Simulation summary

Task: estimate the r2SCAN meta-GGA result for Mg3MnRh3 (R-3m).
Answer: field gradient Vzz (Mg) 2.54 ×10²¹ V/m², field gradient's asymmetry (Mg) 0.09, quadrupole coupling size (Mg) 12.2 MHz, highest NQR line (Mg) 3.66 MHz, field gradient Vzz (Mn) 6.31 ×10²¹ V/m² and field gradient's asymmetry (Mn) 0.11

Q: What does r2SCAN meta-GGA give for Ga2Y2Ge2N (I4/mmm) (under 7.5 GPa)?
A: The volume is 17.4 Å³/atom.

Task: estimate the HSE06 hybrid DFT result for NiMnBaAs2 (I-4m2).
Answer: calculated gap of one spin 1.21 eV

Task: estimate the BLYP result for AgPdZr4 (P4/mmm).
Answer: density of states within about 0.2 eV of the Fermi level 0.528 states/eV per atom

Q: What does r2SCAN meta-GGA give for RuCdF6 (R-3)?
A: The volume is 14.0 Å³/atom.

Q: What does r2SCAN+rVV10 give for CuY8Te4Se3 (R-3m)?
A: The electrons per atom (filled shells, Te 5p) is 4.6, the band centre from the Fermi level (filled shells, Te 5p) is -4.17 eV, the electrons per atom (filled shells, Se 4p) is 4.6 and the band centre from the Fermi level (filled shells, Se 4p) is -5.12 eV.

Task: estimate the r2SCAN meta-GGA result for Ir3Mg2Ge2 (R-3m).
Answer: volume 15.8 Å³/atom

Task: estimate the r2SCAN+rVV10 with HSE06 band edges result for Te_Bi in anti-Ruddlesden–Popper Bi2Ca4O.
Answer: transition level above valence band (+1/0) 1.42 eV and transition level below conduction band (+1/0) 0.01 eV

Q: What does r2SCAN meta-GGA give for Ca2Ni3Si5 (Ibam)?
A: The field gradient Vzz (Ca) is 1.26 ×10²¹ V/m², the field gradient's asymmetry (Ca) is 0.33, the quadrupole coupling size (Ca) is 1.24 MHz and the highest NQR line (Ca) is 0.263 MHz.

Q: What does PET-OMat-S (machine-learned potential) give for CoFe3Mn (I4mm) (remark: without LO-TO splitting)?
A: The top optical phonon is 285 cm-1.

Q: What does r2SCAN meta-GGA give for GaRuZr (P-62m)?
A: The shear modulus is 99.3 GPa, the Young's modulus is 252 GPa, the Poisson ratio is 0.27, the density is 8.81 g/cm³, the hydrostatic bulk modulus is 180 GPa and the universal anisotropy index is 0.22.

Q: What does r2SCAN+rVV10 give for KGaTe3 (P1)?
A: The mean Bader basin volume (K) is 25.0 Å³, the mean Bader basin volume (Ga) is 17.2 Å³ and the mean Bader basin volume (Te) is 47.6 Å³.

Q: What does r2SCAN meta-GGA give for LaIO5 (C2/c)?
A: The hole mass (at 2° from the normal to the bc plane) is 2.4 m_e, the hole mass (along b) is 3.2 m_e and the hole mass (at 2° from c) is 9.1 m_e.

Q: What does DFT (PBEsol) give for ZnPbS2O8 (P-3) (using the BaZnS2O8 cell parameters)?
A: The bulk modulus is 36 GPa.

Q: What does PET-MAD-S 1.6 (machine-learned potential) give for Lu2CaSbN (P4/mmm)?
A: The shear modulus (Hill average) is 44.32 GPa, the Young's modulus (Hill average) is 112.3 GPa, the elastic constant C11 is 156.2 GPa, the elastic constant C12 is 67.47 GPa, the elastic constant C13 is 43.04 GPa and the elastic constant C33 is 116.5 GPa.

Task: estimate the PBEsol+SOC result for UCo4Al (F-43m).
Answer: calculated band gap 0.00 eV